compound & space group & theory & result \\
\hline
tetragonal Ti-Mo-W-Al compound Ti$_{3}$MoWAl & I4/mmm, #139 & HSEsol & cell volume V (24 atoms) 375.5 Å³ \\
tetragonal diplatinum silicide (Pt$_{2}$Si) & I4/mmm, #139 & rev-vdW-DF2 & cell volume V 93.80 Å³; number of formula units Z 2 \\
L12 Pt$_{3}$Ni & Pm$\bar{3}$m, #221 & TM & cell volume V 56.11 Å³; number of atoms in the cell 4 \\
cubic Ta-Rh-In compound TaRh$_{2}$In & Fm$\bar{3}$m, #225 & r2SCAN meta-GGA & cell volume V 259.4 Å³; number of formula units Z 4 \\
Co4Ni4Pd & I4/mmm & r2SCAN meta-GGA & cell volume V 200.3 Å³; number of formula units Z 2 \\
V6C3N & R3 & r2SCAN meta-GGA & cell volume V (hexagonal axes, 30 atoms) 301.5 Å³ \\
monoclinic BiSb$_{2}$S$_{5}$ & C2, #5 & r2SCAN+rVV10 & cell volume V 3222 Å³; number of formula units Z 16 \\
tetragonal silver thallium telluride AgTlTe & P4/nmm, #129 & r2SCAN meta-GGA & cell volume V 178.3 Å³; number of atoms in the cell 6 \\
monoclinic Au$_{2}$Ge$_{2}$BiSb & Pm, #6 & r2SCAN meta-GGA & cell volume V (6 atoms) 136.4 Å³ \\
trigonal Ta$_{3}$RhIn$_{2}$O$_{6}$F$_{12}$ & P$\bar{3}$, #147 & r2SCAN+rVV10 & cell volume V (Z = 1) 323.0 Å³ \\
monoclinic PtVS$_{2}$Se$_{2}$ & P2/m, #10 & PBE+D3(BJ) & cell volume V 113.0 Å³; number of formula units Z 1 \\
Sc2N3 & P-3m1 & DFT (PBEsol) & cell volume V (Z = 1) 56.68 Å³ \\
InAl6P2Sb5 & R3m & DFT-LDA & cell volume V (hexagonal axes) 1115 Å³; number of formula units Z 3 \\
PdRe2O8 & C2/c & vdW-DF3-opt2 & cell volume V (44 atoms) 694.3 Å³ \\
CaPb & P4/mmm & r2SCAN meta-GGA & cell volume V (Z = 1) 58.86 Å³ \\
trigonal WSSe & P$\bar{3}$m1, #164 & PBE+D3(BJ) & cell volume V 111.7 Å³; number of atoms in the cell 6 \\
tetragonal Ti-Nb-Ru compound TiNbRu$_{6}$ & P4/mmm, #123 & r2SCAN meta-GGA & cell volume V (Z = 1) 114.0 Å³ \\
tetragonal strontium hafnium lead oxide Sr$_{2}$HfPbO$_{6}$ & I4/m, #87 & r2SCAN meta-GGA & cell volume V 283.3 Å³; number of formula units Z 2 \\
monoclinic calcium tantalum telluride Ca$_{2}$TaTe$_{4}$ & P2/m, #10 & r2SCAN meta-GGA & cell volume V 2405 Å³; number of atoms in the cell 77 \\
zincblende indium antimonide & F$\bar{4}$3m, #216 & r2SCAN meta-GGA & cell volume V (Z = 4) 281.7 Å³; volume per atom 35.21 Å³ \\
La3HgO & Pm-3m & r2SCAN+rVV10 & cell volume V 127.3 Å³; number of atoms in the cell 5; volume per atom 25.46 Å³ \\
trigonal magnesium cadmium zinc oxide Mg$_{3}$CdZn$_{2}$O$_{6}$ & P3m1, #156 & MACE-MPA-0+D3(BJ) (machine-learned potential) & cell volume V (Z = 1) 151.8 Å³ \\
monoclinic copper bismuth selenide Cu$_{3}$BiSe$_{4}$ & C2/m, #12 & HSE06 hybrid DFT & cell volume V (Z = 2) 332.5 Å³ \\
trigonal Cd$_{3}$MgSb$_{8}$Si$_{2}$Br$_{16}$ & P3m1, #156 & r2SCAN+rVV10 & cell volume V 987.6 Å³; number of formula units Z 1 \\